Simulation summary

tetragonal Bi2La4Ru (I4/mmm, #139) was studied in r2SCAN+rVV10, where its energy above the ground-state hull equals 99 meV/atom, its crystal binding energy relative to isolated atoms equals 4.90 eV/atom, its density of states at the Fermi level equals 0.71 per eV per atom, its unrenormalized Sommerfeld coefficient γ0 equals 11.76 mJ/(mol K²), its theoretical density equals 7.59 g/cc and its energy of formation including the spin-orbit interaction equals -0.780 eV/atom.
Within DFT-r2SCAN, tetragonal BCo2NiSc (P4/mmm, #123) is found to have an energy above the ground-state hull of 86 meV/atom, a crystal binding energy relative to isolated atoms of 5.21 eV/atom, a density of states at the Fermi level of 0.13 per eV per atom, an unrenormalized Sommerfeld coefficient γ0 of 1.50 mJ/(mol K²) and a theoretical density of 6.65 g/cc.
Within DFT-r2SCAN, SrLaMg4Pt2 (Amm2) is found to have an energy above the ground-state hull of 11 meV/atom, a crystal binding energy relative to isolated atoms of 3.68 eV/atom, a density of states at the Fermi level of 0.58 per eV per atom, an unrenormalized Sommerfeld coefficient γ0 of 10.88 mJ/(mol K²), a theoretical density of 6.19 g/cc and an energy of formation including the spin-orbit interaction of -0.669 eV/atom.
Within DFT-r2SCAN, hexagonal CaGaZn (P-6m2, #187) is found to have an energy above the ground-state hull of 23 meV/atom, a crystal binding energy relative to isolated atoms of 2.60 eV/atom, a density of states at the Fermi level of 0.38 per eV per atom, an unrenormalized Sommerfeld coefficient γ0 of 2.64 mJ/(mol K²) and a theoretical density of 4.59 g/cc.
Within DFT-r2SCAN, tetragonal GaIrO4 (I41md, #109) is found to have an energy above the ground-state hull of 0.0 meV/atom, a crystal binding energy relative to isolated atoms of 4.91 eV/atom, a density of states at the Fermi level of 0.13 per eV per atom, an unrenormalized Sommerfeld coefficient γ0 of 1.80 mJ/(mol K²), a theoretical density of 8.75 g/cc and an energy of formation including the spin-orbit interaction of -1.371 eV/atom.
orthorhombic GePdPt6 (Fmmm, #69) was studied in DFT-r2SCAN, where its energy above the ground-state hull equals 73 meV/atom, its crystal binding energy relative to isolated atoms equals 5.37 eV/atom, its density of states at the Fermi level equals 1.17 per eV per atom, its unrenormalized Sommerfeld coefficient γ0 equals 22.08 mJ/(mol K²), its theoretical density equals 18.41 g/cc and its energy of formation including the spin-orbit interaction equals -0.101 eV/atom.
Within r2SCAN+rVV10, Pt2SnTe3 (P-3m1) is found to have an energy above the ground-state hull of 77 meV/atom, a crystal binding energy relative to isolated atoms of 4.30 eV/atom, a density of states at the Fermi level of 0.40 per eV per atom, an unrenormalized Sommerfeld coefficient γ0 of 5.70 mJ/(mol K²), a theoretical density of 10.04 g/cc and an energy of formation including the spin-orbit interaction of -0.400 eV/atom.
Within DFT-r2SCAN, Sr2Pt4Si2As (I-4m2) is found to have an energy above the ground-state hull of 60 meV/atom, a crystal binding energy relative to isolated atoms of 5.25 eV/atom, a density of states at the Fermi level of 0.33 per eV per atom, an unrenormalized Sommerfeld coefficient γ0 of 7.02 mJ/(mol K²), a theoretical density of 10.09 g/cc and an energy of formation including the spin-orbit interaction of -0.937 eV/atom.
monoclinic La3Pt2Sn4 (C2/m, #12) was studied in DFT-r2SCAN, where its energy above the ground-state hull equals 36 meV/atom, its crystal binding energy relative to isolated atoms equals 5.01 eV/atom, its density of states at the Fermi level equals 0.44 per eV per atom, its unrenormalized Sommerfeld coefficient γ0 equals 9.27 mJ/(mol K²), its theoretical density equals 8.63 g/cc and its energy of formation including the spin-orbit interaction equals -0.978 eV/atom.
cubic NiO6PaRa2 (Fm-3m, #225) was studied in r2SCAN+U, where its energy above the ground-state hull equals 7 meV/atom, its density of states at the Fermi level equals 0.19 per eV per atom, its unrenormalized Sommerfeld coefficient γ0 equals 4.5 mJ/(mol K²), its theoretical density equals 9.22 g/cc and its energy of formation including the spin-orbit interaction equals -2.897 eV/atom.
tetragonal Pd5Sc4Sr (P4/mmm, #123) was studied in DFT-r2SCAN, where its energy above the ground-state hull equals 10 meV/atom, its crystal binding energy relative to isolated atoms equals 4.68 eV/atom, its density of states at the Fermi level equals 0.54 per eV per atom, its unrenormalized Sommerfeld coefficient γ0 equals 12.6 mJ/(mol K²) and its theoretical density equals 6.91 g/cc.
rhombohedral CdCs2O12U3 (R-3m, #166) was studied in DFT-r2SCAN, where its energy above the ground-state hull equals 111 meV/atom, its crystal binding energy relative to isolated atoms equals 5.57 eV/atom, its density of states at the Fermi level equals 0.47 per eV per atom, its unrenormalized Sommerfeld coefficient γ0 equals 19.8 mJ/(mol K²), its theoretical density equals 6.21 g/cc and its energy of formation including the spin-orbit interaction equals -2.704 eV/atom.
Within DFT-r2SCAN, tetragonal Al2IrNb (P4/mmm, #123) is found to have an energy above the ground-state hull of 70 meV/atom, a crystal binding energy relative to isolated atoms of 5.90 eV/atom, a density of states at the Fermi level of 0.26 per eV per atom, an unrenormalized Sommerfeld coefficient γ0 of 2.44 mJ/(mol K²), a theoretical density of 9.37 g/cc and an energy of formation including the spin-orbit interaction of -0.701 eV/atom.
Within DFT-r2SCAN, orthorhombic AgRu2Sc8 (Imm2, #44) is found to have an energy above the ground-state hull of 34 meV/atom, a crystal binding energy relative to isolated atoms of 4.65 eV/atom, a density of states at the Fermi level of 0.80 per eV per atom, an unrenormalized Sommerfeld coefficient γ0 of 20.9 mJ/(mol K²) and a theoretical density of 4.87 g/cc.
Within DFT-r2SCAN, monoclinic Sr5Zn (C2/m, #12) is found to have an energy above the ground-state hull of 37 meV/atom, a crystal binding energy relative to isolated atoms of 1.77 eV/atom, a density of states at the Fermi level of 0.88 per eV per atom, an unrenormalized Sommerfeld coefficient γ0 of 12.48 mJ/(mol K²) and a theoretical density of 2.94 g/cc.
NbPt6Cu (P4/mmm) was studied in DFT-r2SCAN, where its energy above the ground-state hull equals 0.0 meV/atom, its crystal binding energy relative to isolated atoms equals 6.03 eV/atom, its density of states at the Fermi level equals 0.81 per eV per atom, its unrenormalized Sommerfeld coefficient γ0 equals 15.36 mJ/(mol K²), its theoretical density equals 18.33 g/cc and its energy of formation including the spin-orbit interaction equals -0.457 eV/atom.
tetragonal PdRu5V4 (P4/mmm, #123) was studied in DFT-r2SCAN, where its energy above the ground-state hull equals 67 meV/atom, its crystal binding energy relative to isolated atoms equals 5.66 eV/atom, its density of states at the Fermi level equals 0.81 per eV per atom, its unrenormalized Sommerfeld coefficient γ0 equals 19.0 mJ/(mol K²) and its theoretical density equals 9.90 g/cc.
Ba8In2P (C2/m) was studied in DFT-r2SCAN, where its energy above the ground-state hull equals 53 meV/atom, its crystal binding energy relative to isolated atoms equals 2.71 eV/atom, its density of states at the Fermi level equals 0.31 per eV per atom, its unrenormalized Sommerfeld coefficient γ0 equals 8.0 mJ/(mol K²) and its theoretical density equals 3.82 g/cc.
orthorhombic Dy3Os (Pnma, #62) was studied in DFT-r2SCAN (remark: 4f levels left out), where its energy above the ground-state hull equals 0.0 meV/atom, its density of states at the Fermi level equals 0.63 per eV per atom, its unrenormalized Sommerfeld coefficient γ0 equals 5.96 mJ/(mol K²), its theoretical density equals 10.73 g/cc and its energy of formation including the spin-orbit interaction equals -0.313 eV/atom.
Within DFT-r2SCAN, tetragonal NbRu4Ti5 (P4/mmm, #123) is found to have an energy above the ground-state hull of 16 meV/atom, a crystal binding energy relative to isolated atoms of 6.17 eV/atom, a density of states at the Fermi level of 0.49 per eV per atom, an unrenormalized Sommerfeld coefficient γ0 of 11.7 mJ/(mol K²) and a theoretical density of 8.14 g/cc.
orthorhombic Cu2InS3 (Fdd2, #43) was studied in DFT-r2SCAN, where its energy above the ground-state hull equals 0.0 meV/atom, its crystal binding energy relative to isolated atoms equals 3.71 eV/atom, its density of states at the Fermi level equals 0.45 per eV per atom, its unrenormalized Sommerfeld coefficient γ0 equals 6.42 mJ/(mol K²) and its theoretical density equals 4.73 g/cc.
orthorhombic Ca6Ni2Sr (Immm, #71) was studied in DFT-r2SCAN, where its energy above the ground-state hull equals 106 meV/atom, its crystal binding energy relative to isolated atoms equals 2.57 eV/atom, its density of states at the Fermi level equals 0.78 per eV per atom, its unrenormalized Sommerfeld coefficient γ0 equals 16.65 mJ/(mol K²) and its theoretical density equals 2.45 g/cc.
Within DFT-r2SCAN, tetragonal Au3Sc (I4/mmm, #139) is found to have an energy above the ground-state hull of 50 meV/atom, a crystal binding energy relative to isolated atoms of 4.22 eV/atom, a density of states at the Fermi level of 0.40 per eV per atom, an unrenormalized Sommerfeld coefficient γ0 of 3.80 mJ/(mol K²), a theoretical density of 14.7 g/cc and an energy of formation including the spin-orbit interaction of -0.660 eV/atom.
Within DFT-r2SCAN, rhombohedral PdPt2Sr (R-3m, #166) is found to have an energy above the ground-state hull of 4 meV/atom, a crystal binding energy relative to isolated atoms of 5.06 eV/atom, a density of states at the Fermi level of 0.64 per eV per atom, an unrenormalized Sommerfeld coefficient γ0 of 6.04 mJ/(mol K²), a theoretical density of 12.62 g/cc and an energy of formation including the spin-orbit interaction of -0.722 eV/atom.
Within DFT-r2SCAN, hexagonal ordered YSe0.25S0.75 (P63/mmc, #194) is found to have an energy above the ground-state hull of 0.0 meV/atom, a crystal binding energy relative to isolated atoms of 5.69 eV/atom, a density of states at the Fermi level of 0.36 per eV per atom, an unrenormalized Sommerfeld coefficient γ0 of 1.70 mJ/(mol K²) and a theoretical density of 5.04 g/cc.
Within DFT-r2SCAN, Pd6Ag5Au (C2/m) is found to have an energy above the ground-state hull of 1 meV/atom, a crystal binding energy relative to isolated atoms of 3.62 eV/atom, a density of states at the Fermi level of 0.50 per eV per atom, an unrenormalized Sommerfeld coefficient γ0 of 14.0 mJ/(mol K²), a theoretical density of 11.9 g/cc and an energy of formation including the spin-orbit interaction of -0.085 eV/atom.
Within DFT-r2SCAN, Ca2NbNi3As4 (P-4m2) is found to have an energy above the ground-state hull of 80 meV/atom, a crystal binding energy relative to isolated atoms of 4.32 eV/atom, a density of states at the Fermi level of 0.50 per eV per atom, an unrenormalized Sommerfeld coefficient γ0 of 11.7 mJ/(mol K²) and a theoretical density of 6.25 g/cc.
Within DFT-r2SCAN, cubic CNi2Ti4 (Fd-3m, #227) is found to have an energy above the ground-state hull of 0.0 meV/atom, a crystal binding energy relative to isolated atoms of 5.66 eV/atom, a density of states at the Fermi level of 0.87 per eV per atom, an unrenormalized Sommerfeld coefficient γ0 of 14.35 mJ/(mol K²) and a theoretical density of 5.83 g/cc.
Within DFT-r2SCAN, orthorhombic Hf2IrPd (Cmcm, #63) is found to have an energy above the ground-state hull of 10 meV/atom, a crystal binding energy relative to isolated atoms of 6.86 eV/atom, a density of states at the Fermi level of 0.56 per eV per atom, an unrenormalized Sommerfeld coefficient γ0 of 5.24 mJ/(mol K²), a theoretical density of 14.89 g/cc and an energy of formation including the spin-orbit interaction of -0.877 eV/atom.
cubic CdLi2Sn (F-43m, #216) was studied in DFT-r2SCAN, where its energy above the ground-state hull equals 0.0 meV/atom, its crystal binding energy relative to isolated atoms equals 2.23 eV/atom, its density of states at the Fermi level equals 0.04 per eV per atom, its unrenormalized Sommerfeld coefficient γ0 equals 0.32 mJ/(mol K²), its theoretical density equals 5.25 g/cc and its energy of formation including the spin-orbit interaction equals -0.363 eV/atom.
cubic IrPt4U (F-43m, #216) was studied in DFT-r2SCAN, where its energy above the ground-state hull equals 207 meV/atom, its crystal binding energy relative to isolated atoms equals 6.28 eV/atom, its density of states at the Fermi level equals 0.88 per eV per atom, its unrenormalized Sommerfeld coefficient γ0 equals 12.48 mJ/(mol K²), its theoretical density equals 19.51 g/cc and its energy of formation including the spin-orbit interaction equals -0.417 eV/atom. Measurements on IrPt4U (F-43m) find a Sommerfeld coefficient of 45 mJ/(mol K²) (AuBe5 type, low-temperature C/T, below 2 K or extrapolated to 0 K).
Within DFT-r2SCAN, orthorhombic CaGa4Sc2 (Immm, #71) is found to have an energy above the ground-state hull of 51 meV/atom, a crystal binding energy relative to isolated atoms of 3.67 eV/atom, a density of states at the Fermi level of 0.60 per eV per atom, an unrenormalized Sommerfeld coefficient γ0 of 9.87 mJ/(mol K²) and a theoretical density of 4.67 g/cc.